Simulation summary

Cs3Cr2Cl9 in P63/mmc; r2SCAN+U+rVV10; hole effective mass in the ab plane 16 m_e
Sr2FePuO6 in P21/c, #14; r2SCAN+U; mean atomic volume 14 Å^3/atom
Ba2NiFe10Sn2O22 in P-3m1, at 300 K; r2SCAN+U; lattice thermal conductivity along the a axis within a single 100 nm grain 3.6 W/m·K; lattice thermal conductivity along the b axis within a single 100 nm grain 3.6 W/m·K; κL along c in a single 100 nm grain 1.9 W/m·K
Na2CuMgF6 in P21/c, #14; DFT (r2SCAN); electron effective mass mn* (density of states) 4.3 m_e; 300 K effective density of conduction-band states NC 2.3e+20 cm^-3; E(next same-spin CB) − E(lowest CB) 0.00 eV; separation between the spin-up and spin-down conduction band minima 3.48 eV; hole eff. mass 24 m_e; hole DOS effective mass 18 m_e
Zr2Pt2AlBi in I-42d, #122; DFT (r2SCAN); rms displacement of Bi along c at 298 K 0.069 Å; Bi RMS displacement ⊥ c at 298 K 0.067 Å
FeNi5Ir2 in Pbam; DFT (r2SCAN); mean Bader charge on iron atoms 0.69 e; mean Bader charge on nickel atoms 0.13 e; mean Bader charge on iridium atoms -0.67 e
PrCr2Al20 in Fd-3m, #227; DFT (r2SCAN); stiffness coefficient c11 163 GPa; stiffness coefficient c12 54.9 GPa; stiffness coefficient c44 60.4 GPa
Y2AuGa3 in Fmmm, #69; DFT (r2SCAN); E_form -0.8 eV per atom
Cd2STe in Pmn21, #31, at 0.5 GPa; PET-OMAD-S (machine-learned potential) (remark: without LO-TO splitting); highest phonon wavenumber at q = 0 (without LO–TO splitting) 274 cm-1
ZnCrF6 in R-3, #148; r2SCAN+U; mean atomic volume 12 Å^3/atom
PdCu3/3C-SiC (110) Schottky junction; DFT (r2SCAN); energy per unit interface area 1.87 J m⁻²
zircon-type hafnium silicate, La–Y complex (La_Hf–Y_Hf); hybrid DFT (HSE06) (remark: a lower state of La_Hf–Y_Hf(+1) may be missing); total spin moment for q = +1 3 Bohr magnetons